Calculated properties

SrPt₂ZnMg (I4̄m2)
functional: PET-OMAD-S (machine-learned potential)
Voigt–Reuss–Hill shear modulus: 28.06 GPa
Young's modulus E in the Hill approximation: 75.95 GPa
second-order elastic constant C11: 113.7 GPa
second-order elastic constant C12: 59.01 GPa
second-order elastic constant C13: 76.11 GPa
second-order elastic constant C33: 138.4 GPa

AgScSeS (R3m)
functional: PET-OMAD-S (machine-learned potential)
Voigt–Reuss–Hill shear modulus: 11.49 GPa
Young's modulus E in the Hill approximation: 32.86 GPa
second-order elastic constant C11: 127.5 GPa
second-order elastic constant C12: 52.62 GPa
second-order elastic constant C13: 64.32 GPa
second-order elastic constant C33: 96.67 GPa

Mn10FeCo (Cmmm), 1 + 1 superlattice
functional: MEAM (force field)
Voigt–Reuss–Hill shear modulus: 42.30 GPa
Young's modulus E in the Hill approximation: 115.6 GPa
Voigt-Reuss-Hill Poisson ratio ν_VRH: 0.366
polycrystalline longitudinal elastic wave velocity vl: 5.168 km/s
vt (polycrystal): 2.373 km/s
Debye temperature ΘD from the average sound velocity: 345.5 K

TaW₂MoP₄ (P6̄m2)
functional: PET-OMat-S (machine-learned potential)
Voigt–Reuss–Hill shear modulus: 140.7 GPa
Young's modulus E in the Hill approximation: 346.9 GPa
second-order elastic constant C11: 334.9 GPa
second-order elastic constant C12: 118.3 GPa
second-order elastic constant C13: 143.4 GPa
second-order elastic constant C33: 507.9 GPa

AuSnP (C2)
functional: SevenNet-0 (machine-learned potential)
remark: doubtful: it relaxed to a cell whose proportions differ from the given one's by over 8%
Voigt–Reuss–Hill shear modulus: 10.34 GPa
Young's modulus E in the Hill approximation: 28.85 GPa
Voigt-Reuss-Hill Poisson ratio ν_VRH: 0.395
polycrystalline longitudinal elastic wave velocity vl: 2.809 km/s
vt (polycrystal): 1.173 km/s
Debye temperature ΘD from the average sound velocity: 134.2 K

ZnRuPt₃ (P2/m), 1 + 1 superlattice
functional: SevenNet-0 (machine-learned potential)
Voigt–Reuss–Hill shear modulus: 36.99 GPa
Young's modulus E in the Hill approximation: 104.6 GPa
Voigt-Reuss-Hill Poisson ratio ν_VRH: 0.414
polycrystalline longitudinal elastic wave velocity vl: 3.893 km/s
vt (polycrystal): 1.493 km/s
Debye temperature ΘD from the average sound velocity: 204.2 K

BaScCu₂Si₂ (P3̄m1)
functional: MACE-MPA-0 (machine-learned potential)
Voigt–Reuss–Hill shear modulus: 41.95 GPa
Young's modulus E in the Hill approximation: 103.4 GPa
second-order elastic constant C11: 145.2 GPa
second-order elastic constant C12: 36.38 GPa
second-order elastic constant C13: 32.77 GPa
second-order elastic constant C33: 96.59 GPa

CuBS2 (I-42d)
functional: r²SCAN
Voigt–Reuss–Hill shear modulus: 69.18 GPa
Young's modulus E in the Hill approximation: 174.7 GPa
second-order elastic constant C11: 187.9 GPa
second-order elastic constant C12: 87.97 GPa
second-order elastic constant C13: 93.33 GPa
second-order elastic constant C33: 179.1 GPa

MgMo₂Si₂ (P4/mbm)
functional: PET-OMat-S (machine-learned potential)
Voigt–Reuss–Hill shear modulus: 99.05 GPa
Young's modulus E in the Hill approximation: 248.6 GPa
second-order elastic constant C11: 275.7 GPa
second-order elastic constant C12: 109.3 GPa
second-order elastic constant C13: 108.6 GPa
second-order elastic constant C33: 321.2 GPa

Al₄PBiSb₂ (I4̄2m)
functional: MACE-MPA-0 (machine-learned potential)
Voigt–Reuss–Hill shear modulus: 23.71 GPa
Young's modulus E in the Hill approximation: 62.44 GPa
second-order elastic constant C11: 78.55 GPa
second-order elastic constant C12: 44.14 GPa
second-order elastic constant C13: 47.23 GPa
second-order elastic constant C33: 77.02 GPa

Au₃InSbBi (P2₁/m)
functional: MACE-MPA-0 (machine-learned potential)
Voigt–Reuss–Hill shear modulus: 8.58 GPa
Young's modulus E in the Hill approximation: 24.26 GPa
Voigt-Reuss-Hill Poisson ratio ν_VRH: 0.413
polycrystalline longitudinal elastic wave velocity vl: 2.202 km/s
vt (polycrystal): 0.847 km/s
Debye temperature ΘD from the average sound velocity: 99.16 K

BaAg2 (Cmmm)
functional: PET-MAD-S 1.6 (machine-learned potential)
Voigt–Reuss–Hill shear modulus: 16.20 GPa
Young's modulus E in the Hill approximation: 43.19 GPa
maximum zone-centre vibrational frequency of the computational cell: 133.8 cm⁻¹
Voigt-Reuss-Hill Poisson ratio ν_VRH: 0.333
polycrystalline longitudinal elastic wave velocity vl: 3.118 km/s
vt (polycrystal): 1.562 km/s